r2SCAN, for the best-conducting or the mean polarisation gives CaY2Te3 [Immm] an energy of the lowest-lying plasmon mode for the most conducting or the mean polarization of 1.81 eV.
r2SCAN, for the best-conducting or the mean polarisation gives intermetallic Zr₅AlSn₂ [I4/mcm] (remark: above a zero of ε1 at 1.76 eV that is too damped to count) an energy of the lowest-lying plasmon mode for the most conducting or the mean polarization of 16.38 eV.